Computed values

Q: What does DFT-HSE06 give for CuFe5O8 (space group F-43m)?
A: The largest unsigned sphere-projected magnetic moment among iron sites is 3.98 μ_B, the largest unsigned sphere-projected magnetic moment among oxygen sites is 0.39 μ_B and the largest unsigned sphere-projected magnetic moment among copper sites is 0.24 μ_B.

Task: estimate the DFT (LDA) result for Al3PtNb2 (space group P63/mmc).
Answer: N(E) within ~0.4 eV of E_F 0.434 states/eV per atom